| Formula | Space group | System | Method | Result |
|---|---|---|---|---|
| Au3Sn4 | R-3m | - | optB88-vdW | cell volume per atom 25.1 A^3/atom |
| CaB2TeO6 | P21/c | - | DFT-r2SCAN | E_f -2.34 eV atom⁻¹ |
| La3Pd4Ag2 | C2/m | - | DFT-r2SCAN | bandwidth of hyperbolic dispersion 0.00 eV; mean ε2 over 800–2500 nm (interband only, no Drude term) 36 |
| Zn16Ge15BiSb31Te | P1 | - | HSEsol | theoretical band gap Eg 0.59 eV |
| La2Pd3Ge2 | C2/m | - | DFT-r2SCAN | single-crystal elastic constant C44 29.3 GPa; single-crystal elastic constant C55 26.6 GPa; single-crystal elastic constant C66 30.8 GPa; single-crystal elastic constant C15 -5.1 GPa; single-crystal elastic constant C25 -16.3 GPa; single-crystal elastic constant C35 8.0 GPa |
| NbO2 | I41/a | - | HSE06 with spin–orbit coupling | intrinsic σ/τ at 900 K 0.0082 ×10¹⁸ per Ω m s |
| PbCl2-type stannous chloride | - | - | r²SCAN and r²SCAN+rVV10 | optical permittivity ε_opt 4.73; lattice contribution to the permittivity ε_latt 54.5; optical refractive index 2.17; birefringence 0.202; sub-bandgap reflectance 0.137; electronic polarizability 10.4 Å³ per formula unit |
| AgZnAl | P3m1 | - | DFT-r2SCAN | ρλ product along the least favorable axis 11.5 ×10⁻¹⁶ Ω m² |
| arsenopyrite-type RuSbTe | P21/c | at 600 K | DFT-r2SCAN | lattice thermal conductivity along the a axis within a single 100 nm grain 5.5 W/mK; b-axis lattice thermal conductivity of a single 100 nm grain 5.8 W/mK; c-axis κph within one 100 nm crystallite 5.7 W/mK |
| Zr4C2AsSe | P-6m2 | on the lattice of Ti4C2AsSe | r²SCAN+rVV10 | theoretical band gap Eg 0.00 eV |
| Ag7Au4Sb | C2/m | - | DFT-r2SCAN | plasma frequency ωp 5.97 eV; vF,rms 10.0 ×10⁵ m/s; figure of merit ρ0λ 14.4 ×10⁻¹⁶ Ω m²; lowest Drude plasma frequency 5.61 eV; ωp,max 6.16 eV; product of bulk resistivity and mean free path (ρ0λ) along the optimal axis 13.7 ×10⁻¹⁶ Ω m² |
| Ni2FeGe | P21/m | - | DFT-r2SCAN | Ge 4p PDOS per atom integrated over occupied states 3.3; mean energy of the filled germanium 4p states measured from the Fermi level -4.81 eV |